Computed values

[r²SCAN+rVV10] Sc2HfN3 [C2/m] (remark: 100% if the elements aren't told apart): share of the equilibrium shape on its main form of face = 67 %
[DFT (r2SCAN)] Nb2O5 [P64]: share of the equilibrium shape on its main form of face = 79 %, flatness of the equilibrium shape = 1